First-principles data

Crystal & Space group & Case & Theory & Result \\
\hline
stannite-type Cu2ZnGeS4 & - & - & PBEsol & softest optical mode frequency at q = 0 (negative if unstable) 80.22 cm^-1; mean phonon thermal conductivity κph at a temperature of 300 K 11.87 W/m-K; basal-plane (⊥ c) lattice thermal conductivity at T = 300 K 12.21 W/m-K; κL,c(300 K) 11.19 W/m-K; mean κ_lat of the monoisotopic crystal at T = 300 K 12.08 W/m-K \\
Ca2InO3F & P4/nmm, #129 & - & r²SCAN & softest optical mode frequency at q = 0 (negative if unstable) -152.1 cm^-1 \\
Ca2Co2BSi & Immm, #71 & ε_biax = -3% in the (100) plane & r²SCAN & softest optical mode frequency at q = 0 (negative if unstable) 107.9 cm^-1 \\
Ba2MgIn3 & Cm, #8 & (001) biaxial strain, ε∥ = +1.5%, ε⊥ = 0 & PBEsol & softest optical mode frequency at q = 0 (negative if unstable) 56.36 cm^-1 \\
Li3CeBi2 & P-3m1 & -0.75% biaxial strain in the (10-10) plane & r²SCAN & softest optical mode frequency at q = 0 (negative if unstable) 64.58 cm^-1 \\
CuBOSe & Cc & at 6 GPa & PBEsol+U & softest optical mode frequency at q = 0 (negative if unstable) 54.32 cm^-1; mean electronic dielectric constant ε∞ 7.434; polarization-averaged long-wavelength refractive index 2.727 \\
LaSc3S4 & Pm-3m & +0.75% biaxial strain in the (001) plane & HSE06 & softest optical mode frequency at q = 0 (negative if unstable) 92.69 cm^-1 \\
SrZn5 & P6/mmm, #191 & - & PET-OMat-S (machine-learned potential) & softest optical mode frequency at q = 0 (negative if unstable) 76.98 cm^-1 \\
Hg2Cd3S4Se & R3m & +3% biaxial strain in the (0001) plane, other dimensions held & Stillinger-Weber (force field) & softest optical mode frequency at q = 0 (negative if unstable) 38.17 cm^-1 \\
B19 TiPt & - & - & EAM (force field) & softest optical mode frequency at q = 0 (negative if unstable) 57.39 cm^-1 \\
ordered Sn0.5Si0.5O2 & I-4, #82 & - & r²SCAN & softest optical mode frequency at q = 0 (negative if unstable) 121.7 cm^-1 \\
TaPt2Al & P4/mmm, #123 & - & PBEsol & softest optical mode frequency at q = 0 (negative if unstable) 84.05 cm^-1 \\
InGeS3 & P-31m, #162 & - & rVV10 & softest optical mode frequency at q = 0 (negative if unstable) 27.23 cm^-1; mean phonon thermal conductivity κph at a temperature of 300 K 2.922 W/m-K; basal-plane (⊥ c) lattice thermal conductivity at T = 300 K 2.992 W/m-K; κL,c(300 K) 2.781 W/m-K; mean κ_lat of the monoisotopic crystal at T = 300 K 2.943 W/m-K \\
zinc-blende InP & - & shear strain of +5.4% between the [001] and [110] directions & vdW-DF-cx & softest optical mode frequency at q = 0 (negative if unstable) 292.2 cm^-1 \\
NiAu4Li & P4/mmm, #123 & - & r²SCAN & softest optical mode frequency at q = 0 (negative if unstable) 37.36 cm^-1 \\
full-Heusler VFe2Al & - & - & PBEsol & softest optical mode frequency at q = 0 (negative if unstable) 236.8 cm^-1 \\